Simulation summary

InGaBAl3N6 (space group Cm)
functional: PET-OMat-S (machine-learned potential)
volume of the unit cell (Z = 2): 259.2 Å³

Zn3PAs (space group Cmme)
functional: AM05
volume of the unit cell (20 atoms): 381.4 Å³
volume per atom: 19.07 Å³

Mg4Ir10CoNiB4 (space group P4/m)
functional: MACE-MPA-0 (machine-learned potential)
volume of the unit cell (Z = 1): 256.8 Å³

ThSnBr6 (space group P42/m)
functional: r2SCAN+rVV10
volume of the unit cell: 496.8 Å³
number of formula units Z: 2

MnRu2Sn (space group R-3m)
functional: N12
volume of the unit cell (hexagonal axes): 174.9 Å³
number of atoms in the cell: 12
volume per atom: 14.57 Å³

Ge
functional: DFT-PBE
volume of the unit cell: 192.5 Å³
number of atoms in the cell: 8
volume per atom: 24.07 Å³

chalcopyrite CuGaS2
functional: HSE06+D3
volume of the unit cell: 291.0 Å³
number of formula units Z: 4

Zr2SnH3 (space group P-3m1)
functional: DFT-r2SCAN
volume of the unit cell (Z = 2): 154.4 Å³